formula  space group  system  method  result
O₃RhY  Pnma, No. 62  (010) slab, top layer a half layer of Rh, then O  DFT (r2SCAN)  energy of filled surface states above the top of the valence band 0.13 eV; bulk CBM minus lowest unoccupied surface-state energy 0.32 eV; mean of the two principal surface stresses (tension positive) 0.4 N/m
RbLi6(BO3)2F  Pnma  (031) surface, ending in 2 Li over Rb  DFT (r2SCAN)  energy of filled surface states above the top of the valence band 1.02 eV; bulk CBM minus lowest unoccupied surface-state energy 0.83 eV; mean of the two principal surface stresses (tension positive) -0.2 N/m
LaMoO₄  C2/c, No. 15  (010) slab, top layer 2 O, then La  r2SCAN+U  energy of filled surface states above the top of the valence band 0.40 eV; mean of the two principal surface stresses (tension positive) 1.1 N/m
Ca₂O₁₆Zr₇  R3̄, No. 148  (011̄2) slab, top layer O, then O and Zr  DFT (r2SCAN)  energy of filled surface states above the top of the valence band 0.19 eV; bulk CBM minus lowest unoccupied surface-state energy 0.27 eV; mean of the two principal surface stresses (tension positive) 0.5 N/m